Calculated properties

When SrCaIn2Al2Te4Se4 in #3 is calculated with r2SCAN meta-GGA, the conventional cell volume is 441.7 Å³ and the number of formula units Z is 1.
When W3MoS7Se in #156 is calculated with GFN1-xTB (tight binding) (remark: doubtful: it relaxed to a cell whose proportions differ from the given one's by over 8%), the unit cell volume is 207.7 Å³ and the number of formula units Z is 1.
We ran r2SCAN meta-GGA on NaAu4InGa3 in #5 and found that its volume of the conventional unit cell (18 atoms) is 395.5 Å³.
When BaCa(CO3)2 in R-3c is calculated with PBE0, the unit-cell volume (hexagonal axes) is 861.0 Å³ and the number of atoms in the cell is 60.
We ran vdW-DF-cx on Au4Ca4BiSb3 in #215 and found that its unit-cell volume (Z = 1) is 314.9 Å³.
When CsCuPo in #129 is calculated with r2SCAN+D3(BJ)-ATM, the cell volume is 202.1 Å³, the number of formula units Z is 2 and the volume per atom is 33.68 Å³.
When BaSrTa2N2O4 in #107 is calculated with SevenNet-0 (machine-learned potential), the unit cell volume is 280.7 Å³ and the number of formula units Z is 2.
When BaSrSe2O8 in P-3m1 is calculated with SevenNet-0 (machine-learned potential), the unit cell volume is 233.1 Å³, the number of formula units Z is 1 and the volume per atom is 19.42 Å³.
We ran r2SCAN meta-GGA on PdAg5 in #65 and found that its conventional cell volume (12 atoms) is 201.8 Å³.
We ran r2SCAN meta-GGA on Sc5Si3 in #193 and found that its conventional cell volume (Z = 2) is 314.2 Å³ and its volume per atom is 19.64 Å³.
When TiMo2Ni9 in #69 is calculated with r2SCAN meta-GGA, the unit cell volume is 552.7 Å³, the number of atoms in the cell is 48 and the volume per atom is 11.51 Å³.
We ran r2SCAN+SOC on LaAg3Si in I4mm and found that its cell volume is 212.3 Å³ and its number of formula units Z is 2.
We ran r2SCAN meta-GGA on FeIr5 in #8 and found that its unit cell volume is 167.6 Å³ and its number of formula units Z is 2.
We ran vdW-DF-C09 on GeBr2 in #164 and found that its cell volume V (3 atoms) is 85.28 Å³.
We ran SevenNet-l3i5 (machine-learned potential) on Sc6O5 in #12 and found that its conventional cell volume (Z = 2) is 270.9 Å³.
When L12 Ni3Fe is calculated with DFT-LDA, the unit cell volume is 40.96 Å³ and the number of formula units Z is 1.
When Mg3ZnO4 in #65 is calculated with PET-OMAD-S (machine-learned potential), the conventional cell volume is 151.4 Å³ and the number of formula units Z is 2.
We ran r2SCAN meta-GGA on Ti2ReIn in #123 and found that its conventional cell volume is 67.44 Å³, its number of formula units Z is 1 and its volume per atom is 16.86 Å³.
When tetragonal PdO is calculated with DFT-LDA, the conventional cell volume (Z = 2) is 47.77 Å³.
We ran r2SCAN+U on Ba2NiNbO6 in #225 and found that its volume of the unit cell (Z = 4) is 522.8 Å³.
We ran MACE-MPA-0 (machine-learned potential) on Y3Pt in #62 and found that its volume of the unit cell is 447.6 Å³ and its number of atoms in the cell is 16.
When NiTa2S6 in C2/m is calculated with rVV10, the conventional cell volume (18 atoms) is 351.3 Å³ and the volume per atom is 19.52 Å³.
When NaAcPb2S4 in I4/mmm is calculated with r2SCAN meta-GGA, the cell volume V is 429.3 Å³ and the number of formula units Z is 2.
We ran GGA-PBEsol on W3O6(BO3)2 in P1 and found that its conventional cell volume (17 atoms) is 248.5 Å³.
We ran r2SCAN meta-GGA on Cs24Al2Si2Sb6P6Te in P-3 and found that its conventional cell volume is 1836 Å³, its number of atoms in the cell is 41 and its volume per atom is 44.79 Å³.
We ran HSE06 hybrid DFT on CdGeN2 in Pna21 and found that its volume of the conventional unit cell (16 atoms) is 209.0 Å³.
When 12R-Ba4ZrRu3O12 is calculated with GGA-PBEsol, the conventional cell volume (hexagonal axes) is 822.9 Å³ and the number of atoms in the cell is 60.
When CoRuAu2 in #119 is calculated with OFR2, the unit cell volume is 119.0 Å³ and the number of formula units Z is 2.
When CaMn2Sb2 in #164 is calculated with r2SCAN meta-GGA, the unit cell volume (Z = 1) is 132.0 Å³ and the volume per atom is 26.40 Å³.
We ran PET-OMat-S (machine-learned potential) on CoNiGeSi in #6 and found that its cell volume is 203.2 Å³ and its number of formula units Z is 4.
We ran HSE06 hybrid DFT on wurtzite MgTe in P63mc and found that its cell volume (Z = 2) is 134.7 Å³ and its volume per atom is 33.68 Å³.
We ran PET-OMat-S (machine-learned potential) on PtRu2 in #164 and found that its cell volume V is 43.27 Å³, its number of formula units Z is 1 and its volume per atom is 14.42 Å³.